Computed values

r2SCAN+rVV10 with HSE06 band edges predicts that a film of ε-GaSe(0001) on calcium fluoride (111) has a valence offset (film less substrate) of 3.92 eV and a conduction offset (film less substrate) of -3.79 eV.
r2SCAN+rVV10 with HSE06 band edges predicts that a film of Ba3In2O6(001) on scandium fluoride (100) has a valence offset (film less substrate) of 3.44 eV and a conduction offset (film less substrate) of -3.24 eV.
r2SCAN+rVV10 with HSE06 band edges gives a film of niobium pentoxide (100) on rhombohedral molybdenum disulfide (0001) a valence offset (film less substrate) of -2.87 eV and a conduction offset (film less substrate) of -0.175 eV.
r2SCAN+rVV10 with HSE06 band edges gives a film of lithium fluoride (100) on strontium hydride chloride (001) a valence offset (film less substrate) of -2.41 eV and a conduction offset (film less substrate) of 4.40 eV.
r2SCAN+rVV10 with HSE06 band edges predicts that Pm-3m Na3OCl(100) on Fm-3m SrSe(100) has a valence offset (film less substrate) of -0.926 eV and a conduction offset (film less substrate) of -0.205 eV.
r2SCAN+rVV10 with HSE06 band edges predicts that a film of zinc selenide (110) on SrAu2O4(110) has a valence offset (film less substrate) of 1.46 eV and a conduction offset (film less substrate) of 0.673 eV.
HSE06 gives a film of silver indium sulfide (110) on copper gallium diselenide (110) (remark: not checked against measurements) a valence offset (film less substrate) of -0.70 eV and a conduction offset (film less substrate) of -0.62 eV.
r2SCAN+rVV10 with HSE06 band edges predicts that P21 Te2O5(001) on P-3m1 Mg3Sb2(01-11), fit 4 has a valence offset (film less substrate) of -2.50 eV and a conduction offset (film less substrate) of 0.320 eV.
r2SCAN+rVV10 with HSE06 band edges predicts that a film of germanium monosulfide (001) on hafnium oxide (010) (Pbca) has a valence offset (film less substrate) of 3.27 eV and a conduction offset (film less substrate) of -1.05 eV.
r2SCAN+rVV10 with HSE06 band edges gives a film of lithium chloride (100) on copper gallium diselenide (103) a valence offset (film less substrate) of -3.19 eV and a conduction offset (film less substrate) of 3.34 eV.
r2SCAN+rVV10 with HSE06 band edges gives a film of lanthanum rhodate (001) on orthorhombic strontium zirconate (001) a valence offset (film less substrate) of 1.76 eV and a conduction offset (film less substrate) of -1.40 eV.
r2SCAN+rVV10 with HSE06 band edges gives a film of Ga2AsP(112) [zincblende (110)] on InGaP2(112) [zincblende (110)], lattice match 2 (remark: not checked against measurements) a valence offset (film less substrate) of 0.20 eV and a conduction offset (film less substrate) of 0.18 eV.
r2SCAN+rVV10 with HSE06 band edges predicts that a film of KSmS2(10-14) on silicon(110), lattice match 2 (remark: 4f levels left out) has a valence offset (film less substrate) of -1.75 eV and a conduction offset (film less substrate) of 0.228 eV.
r2SCAN+rVV10 with HSE06 band edges predicts that a film of sodium iodide (100) on tin(IV) fluoride (001) has a valence offset (film less substrate) of 5.42 eV and a conduction offset (film less substrate) of 4.35 eV.
r2SCAN+rVV10 with HSE06 band edges gives a film of barium zincate (10-10) on boron arsenide (111)B a valence offset (film less substrate) of -3.19 eV and a conduction offset (film less substrate) of -0.97 eV.
r2SCAN+rVV10 with HSE06 band edges predicts that R-3m TlBiS2(01-12) on Fm-3m CaS(100) has a valence offset (film less substrate) of 1.23 eV and a conduction offset (film less substrate) of -1.77 eV.